First-principles data

Within r2SCAN+rVV10 with HSE06 band edges, Fm-3m Cu(100) on I-42m Zr3GeO8(001) (remark: this method failed a lab check: a barrier's change between two metals on one substrate) is found to have an n-type barrier height of 1.32 eV and a p-type barrier height of 4.40 eV.

C49-TiSi2 on Ge(111) was studied in r2SCAN with HSE06 band edges, where its n-type barrier height equals 0.65 eV and its p-type barrier height equals 0.01 eV.